cubic perovskite BaRuO3
functional: r2SCAN
volume of the conventional unit cell: 64.70 Å³
number of atoms in the cell: 5
volume per atom: 12.94 Å³

Cu2FeSc3O7 (copper iron scandium oxide) in R3m
functional: HSE06
volume of the conventional unit cell (hexagonal axes, Z = 3): 477.8 Å³
volume per atom: 12.25 Å³

Cu4Hg2Si2S4Te3Se in P1
functional: HSE06
volume of the conventional unit cell: 367.2 Å³
number of formula units Z: 1

MgZnSi2N4 in Pc
functional: PET-MAD-S 1.6 (machine-learned potential)
volume of the conventional unit cell: 167.2 Å³
number of formula units Z: 2

AgHgAsS3 in Cc
functional: PBEsol
volume of the conventional unit cell: 515.8 Å³
number of atoms in the cell: 24
volume per atom: 21.49 Å³

C20H20N2NiO10 in P-1
functional: r²SCAN+rVV10
volume of the conventional unit cell: 472.2 Å³
number of formula units Z: 1
volume per atom: 8.910 Å³

Zr3Cu2AuAl3 intermetallic in P-62m
functional: PET-MAD-S 1.6 (machine-learned potential)
volume of the conventional unit cell (Z = 1): 155.0 Å³
volume per atom: 17.22 Å³

ZnCd7Te8 (zinc cadmium telluride) in P3m1
functional: PBEsol
volume of the conventional unit cell: 533.2 Å³
number of formula units Z: 1
volume per atom: 33.32 Å³

CrIr2O7 in P4/nmm
functional: r²SCAN+rVV10
volume of the conventional unit cell: 239.4 Å³
number of atoms in the cell: 20
volume per atom: 11.97 Å³

Ca2FeMoO6 (calcium iron molybdenum oxide) in P21/c
functional: PBEsol
volume of the conventional unit cell: 225.5 Å³
number of atoms in the cell: 20

CaSc3Pt4 intermetallic in P4/mmm
functional: r2SCAN
volume of the conventional unit cell: 148.5 Å³
number of atoms in the cell: 8
volume per atom: 18.56 Å³

Sc5Sb4S in I4/m
functional: r2SCAN
volume of the conventional unit cell: 478.0 Å³
number of formula units Z: 2

GeSi3C3Sn in Amm2
functional: PET-OMat-S (machine-learned potential)
volume of the conventional unit cell: 228.4 Å³
number of atoms in the cell: 16

Pb3ZrTi2O9 in P4/mmm
functional: PBE
volume of the conventional unit cell (Z = 1): 199.2 Å³
volume per atom: 13.28 Å³

hcp Ag in P63/mmc
functional: GFN1-xTB (tight binding)
volume of the conventional unit cell: 37.86 Å³
number of atoms in the cell: 2

Cs2HgSe (cesium mercury selenide) in Fm-3m
functional: r2SCAN
volume of the conventional unit cell (Z = 4): 644.6 Å³

B2 CoAl in Pm-3m
functional: AM05
volume of the conventional unit cell (Z = 1): 22.46 Å³

Ba3FeTa2O9 (barium iron tantalum oxide) in P-3m1
functional: CHGNet 0.3.0 (machine-learned potential)
volume of the conventional unit cell (Z = 1): 214.9 Å³

CdZnSeTe in R3m
functional: Stillinger-Weber (force field)
volume of the conventional unit cell (hexagonal axes): 336.9 Å³
number of formula units Z: 3

YCuS2 (yttrium copper sulfide) in P3m1
functional: PBEsol
volume of the conventional unit cell (4 atoms): 78.06 Å³

La2InGe2 (lanthanum indium germanide) in P4/mbm
functional: PBE
volume of the conventional unit cell: 267.0 Å³
number of formula units Z: 2

1T-Gd2CCl2
functional: rVV10
volume of the conventional unit cell (5 atoms): 113.8 Å³
volume per atom: 22.75 Å³

TaOBr2 in C2/m
functional: r²SCAN+D4
volume of the conventional unit cell: 368.8 Å³
number of formula units Z: 4

ordered CsSrP0.5As0.5 in P4mm
functional: r2SCAN
volume of the conventional unit cell: 242.2 Å³
number of atoms in the cell: 6